Calculated properties

PBEsol+D3(BJ) gives Cs<sub>2</sub>MgCdAs<sub>2</sub> (P-4m2, tetragonal) a volume of 28.4 Å³ per atom.
PET-OMat-S+D3(BJ) (machine-learned potential) gives AsSBr (P2<sub>1</sub>/m, monoclinic) a volume of 25.1 Å³ per atom.
r2SCAN gives Li<sub>4</sub>DyHo<sub>3</sub>S<sub>8</sub> (R-3m, rhombohedral) a volume of 20.2 Å³ per atom.
r2SCAN gives Hf3Fe2Ru (P4/mmm) a volume of 15.9 Å³ per atom.
LDA predicts that Au<sub>4</sub>SnSb (P4mm, tetragonal) has a volume of 19.7 Å³ per atom.
r²SCAN+U gives YCoMnF<sub>7</sub> (P2<sub>1</sub>2<sub>1</sub>2<sub>1</sub>, orthorhombic) a volume of 12.5 Å³ per atom.
r2SCAN predicts that Mn<sub>2</sub>CoPb<sub>3</sub> (Cmmm, orthorhombic) (remark: doubtful) has a volume of 21.9 Å³ per atom.
r²SCAN+rVV10 predicts that BaScAs (P4/nmm, tetragonal) has a volume of 33.0 Å³ per atom.
r2SCAN gives RbBi<sub>3</sub>O<sub>4</sub>I<sub>2</sub> (Amm2, orthorhombic) a volume of 23.9 Å³ per atom.
r2SCAN gives Sr<sub>5</sub>(PO<sub>4</sub>)<sub>3</sub>(OH) (P6<sub>3</sub>, hexagonal) a volume of 13.7 Å³ per atom.
r2SCAN predicts that Li<sub>4</sub>MnNp<sub>3</sub>Se<sub>8</sub> (R-3m, rhombohedral) has a volume of 23.2 Å³ per atom.
r2SCAN predicts that Ba3IrN3 (P63/m) has a volume of 22.9 Å³ per atom.
PBEsol predicts that GdZnAlGe<sub>2</sub> (P3m1, trigonal) has a volume of 20.2 Å³ per atom.
r²SCAN+rVV10 predicts that Tl4UTe5 (I4/m) has a volume of 34.4 Å³ per atom.
r2SCAN predicts that MgPdCuAg (F-43m, cubic) has a volume of 15.0 Å³ per atom.
PET-MAD-S 1.6 (machine-learned potential) gives Ag<sub>2</sub>ThAu<sub>2</sub>Se<sub>4</sub> (C2/m, monoclinic) a volume of 23.2 Å³ per atom.